{"compound": "orthorhombic Mo2Co5Ru", "space_group": "Amm2", "method": "SevenNet-l3i5 (machine-learned potential)", "cell volume V (16 atoms) [Å³]": 195.1}
{"compound": "tetragonal Sr3Sc2Cr2As2O5", "space_group": "I4/mmm", "method": "SevenNet-l3i5 (machine-learned potential)", "cell volume V [Å³]": 484.4, "number of formula units Z": 2, "volume per atom [Å³]": 17.30}
{"compound": "monoclinic strontium metavanadate (SrV2O6)", "space_group": "C2/m", "method": "r2SCAN", "cell volume V [Å³]": 275.8, "number of formula units Z": 2, "volume per atom [Å³]": 15.32}
{"compound": "Sr2GeN2", "space_group": "Cmce", "method": "r²SCAN+rVV10", "cell volume V (40 atoms) [Å³]": 742.0, "volume per atom [Å³]": 18.55}
{"compound": "hexagonal cadmium(II) sulfide (CdS)", "space_group": "P63mc", "method": "HSE06", "cell volume V (Z = 8) [Å³]": 407.8, "volume per atom [Å³]": 25.49}
{"compound": "triclinic K35F39", "space_group": "P-1", "method": "r²SCAN+rVV10", "cell volume V (Z = 1) [Å³]": 1423}
{"compound": "Be3HgZn3Se7", "space_group": "R3m", "method": "HSE06", "cell volume V (hexagonal axes, 42 atoms) [Å³]": 891.2}
{"compound": "BaSrAu3Al4As", "space_group": "Pmm2", "method": "PBEsol", "cell volume V [Å³]": 215.1, "number of formula units Z": 1, "volume per atom [Å³]": 21.51}
{"compound": "orthorhombic HfZrN2", "space_group": "Amm2", "method": "PBEsol", "cell volume V [Å³]": 92.65, "number of atoms in the cell": 8}
{"compound": "rhombohedral CsTiS2", "space_group": "R3m", "method": "MACE-MPA-0 (machine-learned potential)", "cell volume V (hexagonal axes, 12 atoms) [Å³]": 289.6}
{"compound": "hexagonal PtAg", "space_group": "P-6m2", "method": "TPSS", "cell volume V (Z = 1) [Å³]": 32.04}
{"compound": "monoclinic Hf4Ir3Cu", "space_group": "Pm", "method": "r2SCAN", "cell volume V [Å³]": 141.3, "number of formula units Z": 1}
{"compound": "monoclinic Rb2Ge2Se5", "space_group": "P21/c", "method": "r²SCAN+rVV10", "cell volume V (72 atoms) [Å³]": 2408}
{"compound": "rhombohedral CdHgSSe", "space_group": "R3m", "method": "PBE", "cell volume V (hexagonal axes) [Å³]": 344.3, "number of formula units Z": 3}
{"compound": "orthorhombic CaMgCo2Ni2", "space_group": "Imm2", "method": "r2SCAN", "cell volume V (12 atoms) [Å³]": 172.6}
{"compound": "hexagonal tin(II) selenide (SnSe)", "space_group": "P63mc", "method": "LDA", "cell volume V (8 atoms) [Å³]": 214.1}